{"compound": "monoclinic Cl2NbSe2", "space_group": "C2/m", "method": "vdW-DF-cx", "cell volume (20 atoms) [Å³]": 460.4, "volume per atom [Å³]": 23.02}
{"compound": "TaNbN2", "space_group": "Pmma", "method": "PET-OMat-S (machine-learned potential)", "volume of the unit cell [Å³]": 86.68, "number of formula units Z": 2}
{"compound": "monoclinic C6GeSi7", "space_group": "Cm", "method": "PET-OMAD-S (machine-learned potential)", "unit cell volume [Å³]": 332.5, "number of atoms in the cell": 28}
{"compound": "rock-salt VC", "space_group": "Fm-3m", "method": "PET-OMAD-S (machine-learned potential)", "unit-cell volume (Z = 4) [Å³]": 69.76}
{"compound": "calcite-type BInO3", "method": "WC", "unit cell volume (hexagonal axes, 30 atoms) [Å³]": 314.2, "volume per atom [Å³]": 10.47}
{"compound": "orthorhombic CuGaZr", "space_group": "Pnma", "method": "PET-OMat-S (machine-learned potential)", "volume of the conventional unit cell [Å³]": 199.2, "number of atoms in the cell": 12}
{"compound": "hexagonal LaN2Sr2", "space_group": "P63/mmc", "method": "r²SCAN+rVV10", "volume of the conventional unit cell (Z = 2) [Å³]": 249.4}
{"compound": "MgMoS4", "space_group": "P2/c", "method": "r²SCAN", "unit-cell volume [Å³]": 244.3, "number of atoms in the cell": 12, "volume per atom [Å³]": 20.36}
{"compound": "monoclinic Ge3Ni4Si", "space_group": "Pm", "method": "GGA-PBEsol", "unit cell volume [Å³]": 102.5, "number of formula units Z": 1, "volume per atom [Å³]": 12.82}
{"compound": "cubic CoSi", "space_group": "Fm-3m", "method": "GFN1-xTB (tight binding)", "cell volume (Z = 4) [Å³]": 104.3, "volume per atom [Å³]": 13.04}
{"compound": "tetragonal BeCu2GeSe4", "space_group": "I-42m", "method": "r²SCAN", "unit cell volume (Z = 2) [Å³]": 324.8}
{"compound": "rhombohedral Ca4O6Pd", "space_group": "R-3c", "method": "r²SCAN+rVV10", "unit-cell volume (hexagonal axes, Z = 6) [Å³]": 825.0, "volume per atom [Å³]": 12.50}
{"compound": "SrZrW2N6", "space_group": "C2/c", "method": "HSE", "unit cell volume (40 atoms) [Å³]": 585.6, "volume per atom [Å³]": 14.64}
{"compound": "Sc5Co4Ga", "space_group": "P4/mmm", "method": "PET-OMat-S (machine-learned potential)", "cell volume [Å³]": 160.2, "number of atoms in the cell": 10, "volume per atom [Å³]": 16.02}
{"compound": "monoclinic Ga2InP3", "space_group": "Cc", "method": "r²SCAN", "cell volume (Z = 4) [Å³]": 526.7, "volume per atom [Å³]": 21.94}
{"compound": "orthorhombic FNTi", "space_group": "Pmmn", "method": "rev-vdW-DF2", "cell volume (6 atoms) [Å³]": 70.14, "volume per atom [Å³]": 11.69}